Computed values

- NaCrVCl6 in P-31c: HSE calculated Eg (direct) 1.97 eV
- CmBrCl2 in Pm: HSE calculated Eg (direct) 5.05 eV, calculated energy gap including spin-orbit interaction 4.72 eV
- MnAl2O4 spinel in Fd-3m: HSE calculated Eg (direct) 4.62 eV
- Fr2Ga2SeS3 in P1: HSE calculated Eg (direct) 3.86 eV, calculated energy gap including spin-orbit interaction 3.80 eV, calculated SOC-corrected minimum direct gap 3.81 eV
- CuCr2O5 in C2/c: r²SCAN+U calculated Eg (direct) 0.22 eV
- LiBiCu2O4 in P4/nmm: HSE calculated Eg (direct) 3.06 eV, calculated energy gap including spin-orbit interaction 2.88 eV
- Tl2FeTiO6 in R3: HSE calculated Eg (direct) 0.93 eV
- C15H6BrNO3 in P-1: HSE calculated Eg (direct) 2.68 eV, calculated energy gap including spin-orbit interaction 2.23 eV
- Np2Zr2O5Se2 in I4/mmm: HSE calculated Eg (direct) 1.56 eV
- TlMgF3 in P6_3/mmc: HSE calculated Eg (direct) 5.85 eV
- Pb2O3 in P21/c: GW (G₀W₀@r²SCAN) calculated Eg (direct) 2.31 eV, Z_VBM 0.75, renormalisation factor Z at the conduction-band minimum 0.77, calculated energy gap including spin-orbit interaction 2.19 eV, calculated SOC-corrected minimum direct gap 2.29 eV
- BaThP2 in R-3m: HSE calculated Eg (direct) 0.97 eV, calculated energy gap including spin-orbit interaction 0.70 eV, crystal density 6.03 g/cc, energy relative to competing phases -41 meV per atom
- Ca4RuO6 in R-3c: HSE calculated Eg (direct) 1.94 eV
- AgPuF6 in P-31c: r²SCAN+U calculated Eg (direct) 0.86 eV, calculated energy gap including spin-orbit interaction 0.81 eV
- Cs2NdSmSe4 in P2/m: r²SCAN+rVV10 (remark: 4f levels left out) calculated Eg (direct) 2.07 eV
- PdIr2F9 in P321: HSE calculated Eg (direct) 0.54 eV